Simulation summary

At the r²SCAN level, BaRhIn$_{3}$Sn intermetallic (space group Pmma, #51) shows a nearest neighbours (Rh–In) of 2.58 Å, a nearest neighbours (Rh–Sn) of 2.88 Å and a nearest neighbours (Ba–Rh) of 3.49 Å.
At the GGA-PBEsol level, BaSrPt$_{2}$Ga$_{2}$ intermetallic (space group P$\bar{3}$m1, #164) shows a lowest optical phonon at the zone centre (negative if imaginary) of 50.20 cm⁻¹.
According to r²SCAN, Sc4SbTe3 (space group I4/mmm) has a superconducting temperature at other mu star (0.10) of 0.60 K and a superconducting temperature at other mu star (0.16) of 0.00 K.
According to r²SCAN, V$_{5}$RhPt$_{4}$ intermetallic (space group P4/mmm, #123) has an elastic constant (C11) of 461 GPa, an elastic constant (C12) of 44.1 GPa, an elastic constant (C13) of 150 GPa, an elastic constant (C33) of 407 GPa, an elastic constant (C44) of 151 GPa and an elastic constant (C66) of 63.5 GPa.
At the r²SCAN level, Y$_{4}$MgZnAl$_{2}$ intermetallic (space group R$\bar{3}$m, #166) shows a field gradient Vzz (Mg) of -0.29 ×10²¹ V/m², a field gradient's asymmetry (Mg) of 0.00, a quadrupole coupling size (Mg) of 1.38 MHz, a highest NQR line (Mg) of 0.413 MHz, a field gradient Vzz (Zn) of 0.84 ×10²¹ V/m² and a field gradient's asymmetry (Zn) of 0.00.
At the r²SCAN level, Gd2Ge2O7 (space group Fd-3m) shows a rms displacement along one axis at 298 K (Gd) of 0.070 Å, a rms displacement along one axis at 298 K (Ge) of 0.052 Å and a rms displacement along one axis at 298 K (O) of 0.066 Å.
According to r²SCAN, HfZrGa2 (space group I41md) has a states at the Fermi level per eV per atom of its element (Hf 5d) of 0.71, a states at the Fermi level per eV per atom of its element (Zr 4d) of 0.76, a states at the Fermi level per eV per atom of its element (Ga 4s) of 0.003 and a states at the Fermi level per eV per atom of its element (Ga 4p) of 0.095.
At the r2SCAN+rVV10 level, Ca$_{2}$Rh$_{3}$Co intermetallic (space group R$\bar{3}$m, #166) shows a formation energy of -0.31 eV per atom.
According to r2SCAN+D3(BJ)-ATM, orthorhombic Ga2BaSeSTe2 (space group No. 40) (remark: doubtful: it includes the strain energy of another functional's geometry) has a formation energy of -1.12 eV per atom.
According to PBEsol+DMFT at 600 K with a fixed double counting, TiCrGe (titanium chromium germanide) (space group Pnma, #62) has a magnetic ions' share of the states at the poorer edge of the gap by DMFT, taken as 0 if there is no gap or a wide band sets it of 0.00 %.
According to PBEsol + spin-orbit coupling, PSbTi$_{2}$ (space group P6$_{3}$/mmc, #194) has an electron phonon coupling lambda of 0.13, a three lowest branches share of lambda of 12 %, a superconducting temperature of 0.00 K, a superconducting temperature anisotropic of 0.00 K, a Sommerfeld coefficient with phonon enhancement of 3.2 mJ/(K² mol of formula units) and a states of both spins at Fermi level of 0.30 per eV per atom.
According to HSE, a neutral H interstitial in CoI3 (space group C2/m) (32-atom cell) has a computed widest gap near the Fermi level of 1.394 eV, a computed gap between filled and empty levels of 1.394 eV, a net spin moment of the cell of 1 μB and a largest spin moment on one atom of 1.005 μB.